Computed values

Compound  Symmetry  Method  Number of interstitial electrons per formula unit
Y10Ga3Si3  P-62m  r2SCAN  0.05
Y₂La₃Ge₃  #193  r2SCAN  0.11